Computed values

Within r²SCAN, C3Ge3Sc4Ta2 (C2/c) is found to have a calculated band gap including spin-orbit coupling of 0.00 eV. CuPt2Ta (I4/mmm) was studied in r²SCAN, where its calculated band gap including spin-orbit coupling equals 0.00 eV. Bi2PtSe2Sn2 (C2/m) was studied in HSE06, where its calculated band gap including spin-orbit coupling equals 0.00 eV. A disordered solid solution of Sr0.5Ca0.5Ta2O6 (Pnma) was studied in HSE06, where its calculated band gap including spin-orbit coupling equals 4.98 eV and its calculated bowing constant of the band gap equals -0.01 eV. Within r²SCAN, HfFe2P2 (P-3m1) is found to have a calculated band gap including spin-orbit coupling of 0.00 eV. AgCu6Pt5 (Cmmm) was studied in r²SCAN, where its calculated band gap including spin-orbit coupling equals 0.00 eV.